* ZrTaNb₄N₆ [No. 187]: HSE density of states within about 0.4 eV of the Fermi level 0.173 states/eV per atom